Computed values

DyO2SY (P3m1) was studied in HSE06 (remark: 4f levels left out), where its calculated minimum direct band gap equals 4.37 eV and its calculated band gap with SOC equals 4.04 eV.
Br6GaTa (C2/m) was studied in HSE06, where its calculated minimum direct band gap equals 1.28 eV, its calculated band gap with SOC equals 1.17 eV and its calculated min. direct gap (incl. SOC) equals 1.22 eV.
Within HSE06, Ho3Ga5O12 (Ia-3d) (remark: 4f levels left out) is found to have a calculated minimum direct band gap of 5.31 eV.
CaCuCmO3Cl (P4/nmm) was studied in HSE06, where its calculated minimum direct band gap equals 2.95 eV.
Rb3Sr2PuO6 (C2/m) was studied in HSE06, where its calculated minimum direct band gap equals 3.15 eV.
INa3Ni3O8 (R-3m) was studied in HSE06, where its calculated minimum direct band gap equals 2.45 eV and its calculated band gap with SOC equals 2.44 eV.
Within HSE06, NaO4PSr (P61) is found to have a calculated minimum direct band gap of 6.36 eV.
Within r2SCAN+rVV10, Ba3Bi4Sc2 (C2/m) is found to have a calculated minimum direct band gap of 0.68 eV and a calculated band gap with SOC of 0.24 eV.
GaO6ScSiSr (P21/c) was studied in HSE06, where its calculated minimum direct band gap equals 6.27 eV and its calculated band gap with SOC equals 6.26 eV.
AlS (R3m) was studied in HSE06, where its calculated minimum direct band gap equals 3.30 eV.
Within HSE06, C18H12Cl2N2O (P-1) is found to have a calculated minimum direct band gap of 3.15 eV and a calculated band gap with SOC of 3.09 eV.
Within HSE06, FrLiS2Zn (I-4m2) is found to have a calculated minimum direct band gap of 3.44 eV, a calculated band gap with SOC of 3.35 eV and a calculated min. direct gap (incl. SOC) of 3.35 eV.
CmSeBr (P21/c) was studied in HSE06, where its calculated minimum direct band gap equals 3.14 eV and its calculated band gap with SOC equals 2.86 eV.
LiMoO6V (Cm) was studied in r2SCAN, where its calculated minimum direct band gap equals 3.10 eV.
Within r2SCAN+U, LiCeIn2Cl6 (C2/m) is found to have a calculated minimum direct band gap of 2.13 eV.
Within HSE06, Rb3KMo2O8 (P-3m1) is found to have a calculated minimum direct band gap of 6.14 eV and a calculated band gap with SOC of 6.14 eV.